Simulation summary

crystal	symmetry	functional	RPA exfoliation energy [meV Å⁻²]
beta-lead monoxide	Pbcm, orthorhombic	the RPA on parting layers (on PBEsol's orbitals, with r2SCAN+rVV10's spacing and relaxation)	19.8